Computed values

HSE06 run on FeSeO4 (space group Cmcm, #63) (remark: not the ground state; doubtful: it relaxed to a cell whose proportions differ from the given one's by over 8%) finished: total spin moment per formula unit = 4.00 μB
PBE+U run on FeCr3O7 (space group R-3) (remark: another spin order may be lower) finished: magnetic moment per formula unit = 2.00 μB
PBEsol run on Ag3Sb (space group Cmcm, #63) finished: total magnetic moment = 0.00 μB per formula unit
r²SCAN+rVV10 run on MgBe4Se5 (space group Cc, #9) finished: total spin moment per formula unit = 0.00 μB
r²SCAN+rVV10 run on CsInBr2 (space group Pmc21, #26) finished: magnetic moment = 0.00 μB/formula unit
r²SCAN+U+rVV10 run on VCl3 (space group P-1) finished: magnetic moment = 0.00 μB per formula unit
r²SCAN+rVV10 run on Mg3I5Cl (space group P31m) finished: total moment μ_tot = 0.00 μB per formula unit
rSCAN run on Fe2Co3Pt3 (space group P-4m2, #115) (remark: another spin order may be lower) finished: net moment per formula unit = 12.85 μB